crystal & symmetry & system & theory & remark & result \\
\hline
monoclinic ZrO₂ & No. 14 & aluminum substituting for zirconium neighboring strontium substituting for zirconium (Al(Zr)–Sr(Zr)) & hybrid DFT (HSE06) & the host may rearrange around Al_Zr–Sr_Zr(0); the host may rearrange around Sr_Zr(0) & binding energy Eb (Al(Zr)⁰ + Sr(Zr)⁰ ⇌ (Al(Zr)–Sr(Zr))⁰, positive = bound) 1.35 eV \\
zinc-blende CdTe & F-43m & As on Te's site next to P on Te's site & hybrid DFT (HSE06) & the host may rearrange around As_Te(+1); the host may rearrange around P_Te(+1) & binding energy Eb (p-type limit, EF = Ev, positive = bound) 0.88 eV \\
HfZrO4 & Pc & La on Hf's site next to Mg on Hf's site, an ordered alloy & PBE0 & the host may rearrange around Mg_Hf(0) & binding energy Eb (La(Hf)⁻¹ + Mg(Hf)⁰ ⇌ (La(Hf)–Mg(Hf))⁻¹, positive = bound) 1.20 eV \\
4H-SiC & P63mc & interstitial C next to interstitial F & hybrid DFT (HSE06) & - & binding energy Eb (n-type limit, EF = Ec, positive = bound) 0.12 eV \\
monoclinic HfO₂ & - & indium substituting for hafnium neighboring copper in an interstitial position (In(Hf)–Cuᵢ) & PBE0 & - & binding energy Eb (In(Hf)⁻¹ + Cuᵢ⁺³ ⇌ (In(Hf)–Cuᵢ)⁺², positive = bound) 1.09 eV; binding energy Eb (In(Hf)⁻¹ + Cuᵢ⁺² ⇌ (In(Hf)–Cuᵢ)⁺¹, positive = bound) 0.83 eV; binding energy Eb (In(Hf)⁻¹ + Cuᵢ⁺¹ ⇌ (In(Hf)–Cuᵢ)⁰, positive = bound) 0.45 eV \\
Si & - & substitutional aluminum neighboring cobalt in an interstitial position (Al(Si)–Coᵢ) & hybrid DFT (HSE06) & - & binding energy Eb (p-type limit, EF = Ev, positive = bound) 0.67 eV; binding energy Eb (EF = Ev + Eg/2, positive = bound) 0.67 eV; binding energy Eb (n-type limit, EF = Ec, positive = bound) 0.61 eV; binding energy Eb (neutral defects, positive = bound) 1.76 eV \\
Ga1 P1 & - & oxygen substituting for phosphorus neighboring oxygen substituting for phosphorus (O(P)–O(P)) & hybrid DFT (HSE06) & the host may rearrange around O_P–O_P(0) & binding energy Eb (O(P)⁰ + O(P)⁰ ⇌ (O(P)–O(P))⁰, positive = bound) 1.52 eV \\
As1 Ga1 & - & boron substituting for gallium neighboring oxygen substituting for arsenic (B(Ga)–O(As)) & hybrid DFT (HSE06) & the host may rearrange around O_As(-1) & binding energy Eb (B(Ga)⁰ + O(As)⁻¹ ⇌ (B(Ga)–O(As))⁻¹, positive = bound) 0.72 eV \\